Within DFT-r2SCAN, Pd6La5 [Cmmm] is found to have an imaginary part of the dielectric constant due to interband transitions at 0.5 eV of 63, an imaginary part of the dielectric constant due to interband transitions at 0.75 eV of 29, an imaginary part of the dielectric constant due to interband transitions at 1 eV of 17, an imaginary part of the dielectric constant due to interband transitions at 1.25 eV of 18, an imaginary part of the dielectric constant due to interband transitions at 1.5 eV of 17 and an imaginary part of the dielectric constant due to interband transitions at 2 eV of 16. Bi2RhY [P4/nmm] was studied in r2SCAN+rVV10, where its imaginary part of the dielectric constant due to interband transitions at 0.5 eV equals 87, its imaginary part of the dielectric constant due to interband transitions at 0.75 eV equals 65, its imaginary part of the dielectric constant due to interband transitions at 1 eV equals 34, its imaginary part of the dielectric constant due to interband transitions at 1.25 eV equals 20, its imaginary part of the dielectric constant due to interband transitions at 1.5 eV equals 15 and its imaginary part of the dielectric constant due to interband transitions at 2 eV equals 12. WVZr [Imma] was studied in DFT-r2SCAN, where its imaginary part of the dielectric constant due to interband transitions at 3 eV equals 20 and its imaginary part of the dielectric constant due to interband transitions at 5 eV equals 12. Ta10Ge6C [P-31m] was studied in DFT-r2SCAN, where its imaginary part of the dielectric constant due to interband transitions at 3 eV equals 14 and its imaginary part of the dielectric constant due to interband transitions at 5 eV equals 12. Within r2SCAN+rVV10, Sr2AuAs [Amm2] is found to have an imaginary part of the dielectric constant due to interband transitions at 3 eV of 11 and an imaginary part of the dielectric constant due to interband transitions at 5 eV of 6.1. Sn2Zn2Sr [P4/nmm] was studied in DFT-r2SCAN, where its imaginary part of the dielectric constant due to interband transitions at 0.5 eV equals 39, its imaginary part of the dielectric constant due to interband transitions at 0.75 eV equals 16, its imaginary part of the dielectric constant due to interband transitions at 1 eV equals 9.5, its imaginary part of the dielectric constant due to interband transitions at 1.25 eV equals 7.5, its imaginary part of the dielectric constant due to interband transitions at 1.5 eV equals 12 and its imaginary part of the dielectric constant due to interband transitions at 2 eV equals 26. Within DFT-r2SCAN, Sc3S4 [I4/mmm] is found to have an imaginary part of the dielectric constant due to interband transitions at 3 eV of 4.9 and an imaginary part of the dielectric constant due to interband transitions at 5 eV of 7.8. Cu6ZrSi2 [P4/mmm] was studied in DFT-r2SCAN, where its imaginary part of the dielectric constant due to interband transitions at 3 eV equals 15 and its imaginary part of the dielectric constant due to interband transitions at 5 eV equals 8.0. CaLaAg4Si4 [P4/mmm] was studied in DFT-r2SCAN, where its imaginary part of the dielectric constant due to interband transitions at 0.5 eV equals 46, its imaginary part of the dielectric constant due to interband transitions at 0.75 eV equals 29, its imaginary part of the dielectric constant due to interband transitions at 1 eV equals 19, its imaginary part of the dielectric constant due to interband transitions at 1.25 eV equals 14, its imaginary part of the dielectric constant due to interband transitions at 1.5 eV equals 15 and its imaginary part of the dielectric constant due to interband transitions at 2 eV equals 14. SnAuYCa [F-43m] was studied in DFT-r2SCAN, where its imaginary part of the dielectric constant due to interband transitions at 3 eV equals 12 and its imaginary part of the dielectric constant due to interband transitions at 5 eV equals 5.0. Within DFT-r2SCAN, PtRuHfMg [F-43m] is found to have an imaginary part of the dielectric constant due to interband transitions at 3 eV of 12 and an imaginary part of the dielectric constant due to interband transitions at 5 eV of 12. Within DFT-r2SCAN, Sn4Pt3IrSc2 [P-4m2] is found to have an imaginary part of the dielectric constant due to interband transitions at 0.5 eV of 32, an imaginary part of the dielectric constant due to interband transitions at 0.75 eV of 29, an imaginary part of the dielectric constant due to interband transitions at 1 eV of 26, an imaginary part of the dielectric constant due to interband transitions at 1.25 eV of 24, an imaginary part of the dielectric constant due to interband transitions at 1.5 eV of 28 and an imaginary part of the dielectric constant due to interband transitions at 2 eV of 23. Sn2IrLa4 [C2/m] was studied in DFT-r2SCAN, where its imaginary part of the dielectric constant due to interband transitions at 0.5 eV equals 33, its imaginary part of the dielectric constant due to interband transitions at 0.75 eV equals 24, its imaginary part of the dielectric constant due to interband transitions at 1 eV equals 24, its imaginary part of the dielectric constant due to interband transitions at 1.25 eV equals 21, its imaginary part of the dielectric constant due to interband transitions at 1.5 eV equals 23 and its imaginary part of the dielectric constant due to interband transitions at 2 eV equals 18. Within DFT-r2SCAN, WTa3 [R-3m] is found to have an imaginary part of the dielectric constant due to interband transitions at 0.5 eV of 38, an imaginary part of the dielectric constant due to interband transitions at 0.75 eV of 13, an imaginary part of the dielectric constant due to interband transitions at 1 eV of 7.5, an imaginary part of the dielectric constant due to interband transitions at 1.25 eV of 6.8, an imaginary part of the dielectric constant due to interband transitions at 1.5 eV of 8.0 and an imaginary part of the dielectric constant due to interband transitions at 2 eV of 14. La2RhPt3Zn4 [P-4m2] was studied in DFT-r2SCAN, where its imaginary part of the dielectric constant due to interband transitions at 3 eV equals 13 and its imaginary part of the dielectric constant due to interband transitions at 5 eV equals 5.3. NbSrO3 [P4/mbm] was studied in DFT-r2SCAN, where its imaginary part of the dielectric constant due to interband transitions at 3 eV equals 0.52 and its imaginary part of the dielectric constant due to interband transitions at 5 eV equals 1.5.